DFT results

r2SCAN+D3(BJ) gives ordered PbCaI0.5Br3.5 (Cm, no. 8) a ⟨d_NN⟩ (Pb site, 6-fold coordination) of 3.051 Å.